Computed values

## scheelite-type KTcO4 (I41/a), F on O's site, in the growth that favours it most
r²SCAN with HSE06 band edges results
charge-state +1 formation energy (EF at the VB maximum): -1.78 eV
charge-state 0 formation energy (EF at the VB maximum): 1.23 eV

## triclinic C10H14B2CdCl4N2O4 (No. 2), missing H atom (v(H)), site 2i at 0.47 0.52 0.9, in equilibrium with the phases into which the crystal would decompose
r²SCAN+rVV10 with HSE06 band edges results
charge-state +1 formation energy (EF at the VB maximum): -0.35 eV
charge-state -1 formation energy (EF at the VB maximum): 5.46 eV

## rhombohedral ZnInAsTe (No. 160), N on the Te site (N(Te)), in the growth that favours it most
r²SCAN+rVV10 with HSE06 band edges results
charge-state 0 formation energy (EF at the VB maximum): 2.53 eV
charge-state -1 formation energy (EF at the VB maximum): 2.57 eV

## brownmillerite Sr2ScGaO5, Li on the Sr site (Li(Sr)), in the growth that favours it most
r²SCAN with HSE06 band edges results
remark: further charges may be stable
charge-state 0 formation energy (EF at the VB maximum): 2.12 eV
charge-state -1 formation energy (EF at the VB maximum): 2.97 eV

## orthorhombic Ba2Ge (No. 62), Sr on the Ba site (Sr(Ba)), site 4c at 0.15 0.25 0.58, in the growth that favours it most
r²SCAN with HSE06 band edges results
charge-state 0 formation energy (EF at the VB maximum): -0.04 eV

## orthorhombic BaLaAgSe2S (No. 63), F on the Se site (F(Se)), in the growth that favours it most
r²SCAN+rVV10 with HSE06 band edges results
remark: further charges may be stable
charge-state +1 formation energy (EF at the VB maximum): 0.51 eV
charge-state 0 formation energy (EF at the VB maximum): 2.65 eV
charge-state -1 formation energy (EF at the VB maximum): 4.76 eV

## HgZn3Se4 (Pmn21), Se vacancy, site 2a at 0 0.16 0.4, in the growth that favours it most
r²SCAN+rVV10 with HSE06 band edges results
remark: further charges may be stable
charge-state +2 formation energy (EF at the VB maximum): 0.86 eV
charge-state 0 formation energy (EF at the VB maximum): 1.86 eV

## cubic MgTiIrAl (No. 216), C on the Al site (C(Al)), in the growth that favours it most
r²SCAN with HSE06 band edges results
remark: further charges may be stable
charge-state +1 formation energy (EF at the VB maximum): 5.33 eV
charge-state 0 formation energy (EF at the VB maximum): 4.76 eV
charge-state -1 formation energy (EF at the VB maximum): 4.77 eV
charge-state -3 formation energy (EF at the VB maximum): 5.21 eV

## monoclinic C17H17NO4Zn (No. 5), missing C atom (v(C)), site 4c at 0.02 0.75 0.28, in equilibrium with the phases into which the crystal would decompose
r²SCAN+rVV10 with HSE06 band edges results
charge-state 0 formation energy (EF at the VB maximum): 0.76 eV
charge-state -1 formation energy (EF at the VB maximum): 5.99 eV
charge-state -2 formation energy (EF at the VB maximum): 11.70 eV

## SrCu2GeS4 (P3221), La on Sr's site, in the growth that favours it most
r²SCAN with HSE06 band edges results
charge-state +1 formation energy (EF at the VB maximum): -0.39 eV

## monoclinic La2Ti2SiO9 (No. 12), missing Ti atom (v(Ti)), site 4g at 0 0.24 0, in the growth that favours it most
r²SCAN with HSE06 band edges results
charge-state -3 formation energy (EF at the VB maximum): 10.67 eV
charge-state -4 formation energy (EF at the VB maximum): 12.32 eV

## ZrOTe (P4/nmm), interstitial Te, in the growth that favours it most
r²SCAN+rVV10 with HSE06 band edges results
charge-state +1 formation energy (EF at the VB maximum): 1.11 eV
charge-state 0 formation energy (EF at the VB maximum): 2.36 eV

## orthorhombic Ga2S3 (No. 44), S self-interstitial (S(i)), in the growth that favours it most
r²SCAN with HSE06 band edges results
remark: further charges may be stable
charge-state 0 formation energy (EF at the VB maximum): 1.61 eV
charge-state -1 formation energy (EF at the VB maximum): 4.26 eV
charge-state -2 formation energy (EF at the VB maximum): 6.04 eV

## stannite Cu2CdGeSe4, Tm on the Cd site (Tm(Cd)), in the growth that favours it most
r²SCAN with HSE06 band edges results
charge-state +1 formation energy (EF at the VB maximum): 0.78 eV
charge-state 0 formation energy (EF at the VB maximum): 1.62 eV

## cubic SrLa2O4 (No. 227), Mg on the La site (Mg(La)), in the growth that favours it most
r²SCAN with HSE06 band edges results
remark: further charges may be stable
charge-state +1 formation energy (EF at the VB maximum): 1.82 eV
charge-state 0 formation energy (EF at the VB maximum): 2.50 eV
charge-state -1 formation energy (EF at the VB maximum): 3.65 eV

## KLiYF5 (P21/c), interstitial Y, in the growth that favours it most
r²SCAN with HSE06 band edges results
remark: further charges may be stable
charge-state -3 formation energy (EF at the VB maximum): 32.27 eV